Computed values

We ran r²SCAN+rVV10 with HSE06 band edges on monolayer zirconium nitride chloride stacked on monolayer bismuth triiodide and found that its conduction band discontinuity ΔE<sub>c</sub> (positive if higher in ZrNCl) is 0.115 eV. We ran r²SCAN+rVV10 with HSE06 band edges on CdPSe3 on WSe2 and found that its conduction band discontinuity ΔE<sub>c</sub> (positive if higher in CdPSe<sub>3</sub>) is -0.326 eV.